Computed values

With r²SCAN+rVV10, we obtain for C14H8ClCrHgNO3 (space group P21) an electrons per atom (filled shells, Cl 3p) of 5.6 and a band centre from the valence band top (filled shells, Cl 3p) of -2.40 eV.
Calculations on ordered ScGa0.75Al0.25 (space group No. 25) with r2SCAN yield an electrons per atom (filled shells, Al 3p) of 2.5 and a band centre from the Fermi level (filled shells, Al 3p) of -2.15 eV.
With r2SCAN, we obtain for InAu2La3 (space group No. 123) an electrons per atom (filled shells, In 5s) of 1.2, a band centre from the Fermi level (filled shells, In 5s) of -5.28 eV, an electrons per atom (filled shells, In 5p) of 2.0 and a band centre from the Fermi level (filled shells, In 5p) of -1.42 eV.
With r2SCAN, we obtain for UCrGa2 (space group P21/m) an electrons per atom (filled shells, U 6d) of 2.9, a band centre from the Fermi level (filled shells, U 6d) of -3.20 eV, an electrons per atom (filled shells, U 5f) of 3.1, a band centre from the Fermi level (filled shells, U 5f) of -1.11 eV, an electrons per atom (filled shells, Cr 3d) of 5.2 and a band centre from the Fermi level (filled shells, Cr 3d) of -1.93 eV.